Calculated properties

With r2SCAN+rVV10, we obtain for triclinic Ag₂HgAuI₆ (silver mercury gold iodide) in No. 1 a mean Bader atomic volume of silver of 23.1 Å3, a mean Bader atomic volume of mercury of 26.1 Å3, a mean Bader atomic volume of gold of 23.6 Å3 and a mean Bader atomic volume of iodine of 42.1 Å3. With r2SCAN+rVV10, we obtain for triclinic Sc₅Se₇ (scandium selenide) in No. 2 a formation energy per atom of -1.97 eV per atom. Calculations on a dilute Mo solute in orthorhombic GdRu₂SiC in No. 63 with r²SCAN (remark: it replaces Si) yield a heat of solution ΔH_sol at the solubility limit of 0.21 eV and a volume change of the host lattice of 5.9 Å³ per solute atom. With LDA, we obtain for a (10-11)-oriented rhombohedral intermetallic Ta₂Nb₅ surface in No. 166 (thickness t = 7.9 Å) (remark: doubtful: it includes the strain energy of another functional's geometry) a surface energy γ of 2.75 J/m^2. Calculations on rhombohedral PbSrPBr in No. 160 with GGA-PBEsol yield an average electron effective mass of 0.25 mₑ. Calculations on tetragonal intermetallic Mg₃TiPd₄ in No. 123 with r²SCAN yield a shortest Ti–Pd distance of 2.68 Å and a shortest Mg–Pd distance of 2.74 Å. Calculations on tetragonal intermetallic La₂AgZn₃In₄ in No. 115 with r²SCAN yield a R(450 nm) of 54 %, a R(550 nm) of 55 %, a R(633 nm) of 58 % and a R(650 nm) of 58 %. Calculations on monoclinic Rb₃BaPu₂O₉ (rubidium barium plutonium oxide) in No. 8 with r2SCAN+U yield a net magnetic moment μ of 0.07 μB per atom. With r²SCAN, we obtain for Ba4Au3Al in Pmm2 a CIELAB lightness of 74, a CIELAB a* of 4, a b* value of 15 and a chroma (C*_ab) of 15. Calculations on O at the N position (ON) (site 1 of 2) in trigonal Mn₂N (manganese nitride) in No. 162 (1-in-9 replacement) with r2SCAN+rVV10 yield a DOS near E_F (about ±0.4 eV) of 0.523 states/eV per atom, a spin polarization around the Fermi energy of 8.26 %, a net magnetic moment of the simulation cell (spin only) of 45.82 μB and a maximum local spin moment of 2.701 μB. With r2SCAN with HSE06 band edges, we obtain for Ti vacancy in LiNbO3-type ZnTiO3 in R3c a zero-phonon line for electron capture in charge state +1 of 3.00 eV, a structural relaxation energy after a defect of charge +1 captures an electron of 1.22 eV, an average vibrational quantum for electron capture by a centre of charge +1 of 89 meV, a lower limit of the Huang-Rhys parameter for electron capture at q = +1 of 13.7, a classical NMP barrier (e⁻ capture, initial charge state +1) of 0.64 eV and an E_em (radiative e⁻ capture, initial charge +1) of 1.77 eV. Calculations on Pd at the Cu position (PdCu) in monoclinic Cu₂ZnSiTeSe₃ in No. 8 with r2SCAN, against HSE06's band edges yield an acceptor transition level relative to the valence band maximum of 0.94 eV, an ionisation energy of the defect's deepest level with respect to the closer band edge of 0.40 eV, a photon energy ħω_max at the maximum of the defect emission band of 0.58 eV and a classical capture barrier height in the configuration coordinate diagram of 0.23 eV. Calculations on Rh2Pd2Pt in Cmcm with r²SCAN yield a density of states at the Fermi level with spin-orbit coupling of 1.47 per eV per atom. With r²SCAN, we obtain for monoclinic NaSmP₄O₁₂ in No. 14 a formation energy per atom of -2.65 eV per atom. With r2SCAN with spin–orbit coupling, we obtain for electrons in monoclinic Ag₂HgGeTeS₃ in No. 8 (remark: The undoped crystal's own electrons and holes change the coefficient by 10 μV/K or more up to 10¹⁸ per cm³ at 600 K and up to 10¹⁹ at 900 K, and the second set's often at heavier doping and lower temperature too. Those values hang on the gap, and on giving electrons and holes the same relaxation time. r2SCAN usually makes a gap too narrow. HSE06 gives these bands a gap of 0.80 eV) a maximum power factor divided by relaxation time at room temperature of 1.3 ×10¹⁰ W/(m K² s), a maximum power factor divided by relaxation time at 600 K of 5.9 ×10¹⁰ W/(m K² s) and a maximum power factor divided by relaxation time at 900 K of 15 ×10¹⁰ W/(m K² s). Calculations on a Co interstitial (Coᵢ) in AlN (aluminum nitride) with DD-RSH-CAM (remark: further charges may be stable) yield an emission linewidth at room temperature for electron capture by the +2 charge state of 0.65 eV. Calculations on holes in cubic double perovskite Ba₂BiTaO₆ with HSE06 with spin–orbit coupling yield a maximum power factor divided by relaxation time at room temperature of 9.6 ×10¹⁰ W/(m K² s), a maximum power factor divided by relaxation time at 600 K of 27 ×10¹⁰ W/(m K² s) and a maximum power factor divided by relaxation time at 900 K of 53 ×10¹⁰ W/(m K² s). With r²SCAN, we obtain for tetragonal intermetallic MgHf₂Cu₂ in No. 127 a maximum ρλ over the transport axes of 25.3 ×10⁻¹⁶ Ω m². With HSE06, we obtain for orthorhombic TlPaNpO₆ (thallium protactinium neptunium oxide) in No. 74 a computed E_g of 3.71 eV. Calculations on tetragonal ZnBe₃O₄ (zinc beryllium oxide) in No. 121 (600 K) with r²SCAN yield a cubic anharmonic force as a percentage of the harmonic force at classical thermal displacements of 19, a percentage share of four-phonon interactions in the scattering of heat-conducting phonons of 8 and a Wigner coherence term as a percentage of total κ_L of 4. With MVS, we obtain for a neutral N interstitial (Nᵢ) in tetragonal BaLaTi₂O₆ (barium lanthanum titanium oxide) in No. 123 (30 atoms per supercell) a DOS near E_F (about ±0.4 eV) of 0.241 states/eV per atom. With r²SCAN, we obtain for Sr2MgIrGa2 in Ibam a shortest Ir–Ga distance of 2.53 Å, a shortest Mg–Ga distance of 2.76 Å and a shortest Sr–Ga distance of 3.15 Å. With r²SCAN, we obtain for tetragonal InSe (indium selenide) in No. 139 ((001) biaxial strain, ε = -0.5%) a DOS near E_F (about ±0.2 eV) of 0.070 states/eV per atom, a ΔE vs. the undeformed cell of 0.533 meV per atom and a half-trace of the in-plane stress tensor (compression negative) of -0.586 GPa. With r2SCAN+rVV10 and r2SCAN, we obtain for orthorhombic Ca₂MgSbAs in No. 36 (remark: signs depend on the cell's orientation) a piezoelectric constant e15 of 0.09 C/m², a piezoelectric constant e24 of -0.27 C/m², a piezoelectric constant e31 of 0.23 C/m², a piezoelectric constant e32 of -0.39 C/m² and a piezoelectric constant e33 of 0.10 C/m².